With PBE+U, we obtain for RbCoGe3O8 (C2) a unit-cell volume (Z = 4) of 901.2 Å³.
With r²SCAN+rVV10, we obtain for CsHgAmSe3 (Cmcm) a cell volume V (Z = 4) of 759.6 Å³.
With SevenNet-0 (machine-learned potential), we obtain for ordered Cd0.25Zn0.75O (Cm) a unit cell volume of 215.7 Å³ and a number of atoms in the cell of 16.
With r²SCAN, we obtain for Ag3Ga2Te5 (C2) a volume of the unit cell of 1230 Å³ and a number of formula units Z of 4.